Computed values

formula & space group & functional & result \\
\hline
Pt$_2$GeSi & Pmn2$_1$, orthorhombic & DFT-PBEsol & cell volume V 124.3 Å³; number of formula units Z 2 \\
ordered Hg$_{0.5}$Cd$_{0.5}$S$_{0.5}$Te$_{0.5}$ & P3m1, trigonal & DFT (LDA) & unit cell volume (4 atoms) 115.9 Å³ \\